Simulation summary

ZnEuAsH (#156) was studied in r²SCAN, where its electron eff. mass (ab plane) equals 0.23 m₀ and its electron mass parallel to the c-axis equals 1.8 m₀.
Within r²SCAN, Ca2BeN2 (C2/m) is found to have a formation enthalpy of -1.11 eV/atom.